First-principles data

| formula | space group | method | remark | net moment [μB per atom] |
|---|---|---|---|---|
| V$_2$Ga$_2$C | P$\bar{3}$m1 | r2SCAN | - | 0.0 |
| BaCa$_2$MnCl$_8$ | P2/m | r²SCAN+U+rVV10 | - | 0.4 |
| YHfONTe | P$\bar{3}$m1 | r2SCAN | - | 0.0 |
| TlGa$_2$NpBr$_6$ | P2$_1$/c | r²SCAN+U | - | 0.4 |
| CaCrP$_4$O$_{12}$ | C2/c | r²SCAN+U | - | 0.2 |
| Pr$_8$YGa | P$\bar{3}$m1 | r2SCAN | 4f moments left out | 0.0 |
| Cs$_2$OsCl$_5$F | I4mm | r²SCAN+rVV10 | - | 0.0 |
| Cu$_2$HgSiTe$_3$Se | Cm | r2SCAN | - | 0.0 |
| SrLaMgSbO$_6$ | P2$_1$ | HSE06 | - | 0.0 |
| RaCrS$_2$ | P4/nmm | r²SCAN+rVV10 | - | 0.0 |
| ScCoCu | Imma | r2SCAN | - | 0.3 |
| KLaRu$_2$O$_6$ | P4/mmm | SCAN | - | 0.4 |